Calculated properties

UHf3N4 (R-3m) was studied in r2SCAN meta-GGA, where its ratio of the second-greatest to the greatest of the three principal plasma energies equals 0.93, its share of sunlight that a flat surface absorbs equals 31 %, its transmittance of daylight through a film 10 nm thick equals 42 %, its plasmonic quality −ε1/ε2 at 633 nm equals 0.93, its reflectance at 633 nm equals 67 % and its contrast of the reflectance between polarisations at 633 nm equals 6 points. Within DFT (PBEsol), Cu2ZnGeTe4 (I-42m) (wavelength: 250, thickness: 10) (remark: only rough, in a semimetal) is found to have a ratio of the second-greatest to the greatest of the three principal plasma energies of 1. Ir5Fe (Cmmm) was studied in r2SCAN meta-GGA, where its ratio of the second-greatest to the greatest of the three principal plasma energies equals 0.90, its share of sunlight that a flat surface absorbs equals 24 %, its transmittance of daylight through a film 200 nm thick equals 0.00 %, its plasmonic quality −ε1/ε2 at 555 nm equals 0.58, its reflectance at 555 nm equals 74 % and its contrast of the reflectance between polarisations at 555 nm equals 3 points.